La2YCo2 (C2/c, No. 15)
functional: DFT (r2SCAN)
mean atoms-in-molecules (AIM) basin volume for La: 27.6 Å³
mean atoms-in-molecules (AIM) basin volume for Y: 20.5 Å³
mean atoms-in-molecules (AIM) basin volume for Co: 25.7 Å³

MgPdCuGe (F-43m)
functional: DFT (r2SCAN)
mean atoms-in-molecules (AIM) basin volume for Mg: 5.3 Å³
mean atoms-in-molecules (AIM) basin volume for Pd: 20.5 Å³
mean atoms-in-molecules (AIM) basin volume for Cu: 15.1 Å³
mean atoms-in-molecules (AIM) basin volume for Ge: 17.7 Å³

Hf2TaRu5B2 (P4/mbm, No. 127)
functional: DFT (r2SCAN)
mean atoms-in-molecules (AIM) basin volume for Hf: 12.3 Å³
mean atoms-in-molecules (AIM) basin volume for Ta: 12.9 Å³
mean atoms-in-molecules (AIM) basin volume for Ru: 16.7 Å³
mean atoms-in-molecules (AIM) basin volume for B: 7.8 Å³

Hf2NiAs (P21/m, No. 11)
functional: DFT (r2SCAN)
mean atoms-in-molecules (AIM) basin volume for Hf: 14.6 Å³
mean atoms-in-molecules (AIM) basin volume for Ni: 17.7 Å³
mean atoms-in-molecules (AIM) basin volume for As: 21.3 Å³

La6RhSb2 (P-62m, No. 189)
functional: r2SCAN+rVV10
mean atoms-in-molecules (AIM) basin volume for La: 27.9 Å³
mean atoms-in-molecules (AIM) basin volume for Rh: 31.1 Å³
mean atoms-in-molecules (AIM) basin volume for Sb: 39.8 Å³

Sr13Ca3 (Amm2, No. 38)
functional: DFT (r2SCAN)
mean atoms-in-molecules (AIM) basin volume for Sr: 49.2 Å³
mean atoms-in-molecules (AIM) basin volume for Ca: 75.8 Å³

SnP4 (P21/c, No. 14)
functional: DFT (r2SCAN)
mean atoms-in-molecules (AIM) basin volume for Sn: 24.5 Å³
mean atoms-in-molecules (AIM) basin volume for P: 21.8 Å³

Ba3TiS5 (I4/mcm)
functional: r2SCAN+rVV10
mean atoms-in-molecules (AIM) basin volume for Ba: 26.3 Å³
mean atoms-in-molecules (AIM) basin volume for Ti: 9.8 Å³
mean atoms-in-molecules (AIM) basin volume for S: 31.4 Å³

ScMgNi4 (F-43m, No. 216)
functional: DFT (r2SCAN)
mean atoms-in-molecules (AIM) basin volume for Sc: 10.7 Å³
mean atoms-in-molecules (AIM) basin volume for Mg: 5.7 Å³
mean atoms-in-molecules (AIM) basin volume for Ni: 15.5 Å³

Rh4PdPt3 (C2/m)
functional: DFT (r2SCAN)
mean atoms-in-molecules (AIM) basin volume for Rh: 13.7 Å³
mean atoms-in-molecules (AIM) basin volume for Pd: 13.8 Å³
mean atoms-in-molecules (AIM) basin volume for Pt: 15.7 Å³

Ca4Pd3Ge (Pmm2)
functional: DFT (r2SCAN)
mean atoms-in-molecules (AIM) basin volume for Ca: 15.1 Å³
mean atoms-in-molecules (AIM) basin volume for Pd: 33.3 Å³
mean atoms-in-molecules (AIM) basin volume for Ge: 32.2 Å³

C13H11NOS (P21)
functional: r2SCAN+rVV10
mean atoms-in-molecules (AIM) basin volume for C: 10.1 Å³
mean atoms-in-molecules (AIM) basin volume for H: 6.1 Å³
mean atoms-in-molecules (AIM) basin volume for O: 18.5 Å³
mean atoms-in-molecules (AIM) basin volume for N: 13.7 Å³
mean atoms-in-molecules (AIM) basin volume for S: 24.7 Å³

Y2CrC2 (C2/m)
functional: DFT (r2SCAN)
mean atoms-in-molecules (AIM) basin volume for Y: 15.6 Å³
mean atoms-in-molecules (AIM) basin volume for Cr: 16.2 Å³
mean atoms-in-molecules (AIM) basin volume for C: 17.1 Å³

Ca2Cu4GeP3 (P-4m2, No. 115)
functional: DFT (r2SCAN)
mean atoms-in-molecules (AIM) basin volume for Ca: 12.9 Å³
mean atoms-in-molecules (AIM) basin volume for Cu: 13.5 Å³
mean atoms-in-molecules (AIM) basin volume for Ge: 18.1 Å³
mean atoms-in-molecules (AIM) basin volume for P: 20.7 Å³

Ba3Te2S (P-3m1, No. 164)
functional: r2SCAN+rVV10
mean atoms-in-molecules (AIM) basin volume for Ba: 29.2 Å³
mean atoms-in-molecules (AIM) basin volume for Te: 54.1 Å³
mean atoms-in-molecules (AIM) basin volume for S: 40.3 Å³

fluorite-type SrCl2 (Fm-3m)
functional: r2SCAN+rVV10
mean atoms-in-molecules (AIM) basin volume for Sr: 18.6 Å³
mean atoms-in-molecules (AIM) basin volume for Cl: 31.7 Å³

RbTlGa2Br8 (R-3, No. 148)
functional: r2SCAN+rVV10
mean atoms-in-molecules (AIM) basin volume for Rb: 30.8 Å³
mean atoms-in-molecules (AIM) basin volume for Tl: 33.8 Å³
mean atoms-in-molecules (AIM) basin volume for Ga: 12.6 Å³
mean atoms-in-molecules (AIM) basin volume for Br: 39.8 Å³

C28H30MnN6O8S2 (P-1, No. 2)
functional: r2SCAN+rVV10
mean atoms-in-molecules (AIM) basin volume for N: 14.7 Å³
mean atoms-in-molecules (AIM) basin volume for H: 6.0 Å³
mean atoms-in-molecules (AIM) basin volume for Mn: 10.1 Å³
mean atoms-in-molecules (AIM) basin volume for C: 9.3 Å³
mean atoms-in-molecules (AIM) basin volume for O: 17.2 Å³
mean atoms-in-molecules (AIM) basin volume for S: 32.9 Å³

ScTi2AlN (P4/mmm, No. 123)
functional: DFT (r2SCAN)
mean atoms-in-molecules (AIM) basin volume for Sc: 10.8 Å³
mean atoms-in-molecules (AIM) basin volume for Ti: 12.3 Å³
mean atoms-in-molecules (AIM) basin volume for Al: 26.6 Å³
mean atoms-in-molecules (AIM) basin volume for N: 12.4 Å³

Sr2Ni3Sn5 (Ibam, No. 72)
functional: DFT (r2SCAN)
mean atoms-in-molecules (AIM) basin volume for Sr: 19.0 Å³
mean atoms-in-molecules (AIM) basin volume for Ni: 17.9 Å³
mean atoms-in-molecules (AIM) basin volume for Sn: 26.1 Å³

CsGaUO2(PO4)2 (P-1)
functional: DFT (r2SCAN)
mean atoms-in-molecules (AIM) basin volume for Cs: 37.9 Å³
mean atoms-in-molecules (AIM) basin volume for Ga: 8.7 Å³
mean atoms-in-molecules (AIM) basin volume for U: 14.5 Å³
mean atoms-in-molecules (AIM) basin volume for P: 2.8 Å³
mean atoms-in-molecules (AIM) basin volume for O: 17.3 Å³

ScFeOs (Imma, No. 74)
functional: DFT (r2SCAN)
mean atoms-in-molecules (AIM) basin volume for Sc: 10.7 Å³
mean atoms-in-molecules (AIM) basin volume for Fe: 14.0 Å³
mean atoms-in-molecules (AIM) basin volume for Os: 22.4 Å³

CaIn3 (P63/mmc, No. 194)
functional: DFT (r2SCAN)
mean atoms-in-molecules (AIM) basin volume for Ca: 14.9 Å³
mean atoms-in-molecules (AIM) basin volume for In: 29.6 Å³

Mg2ScUO6 (R3, No. 146)
functional: r2SCAN+U
mean atoms-in-molecules (AIM) basin volume for Mg: 4.8 Å³
mean atoms-in-molecules (AIM) basin volume for Sc: 8.6 Å³
mean atoms-in-molecules (AIM) basin volume for U: 15.3 Å³
mean atoms-in-molecules (AIM) basin volume for O: 14.2 Å³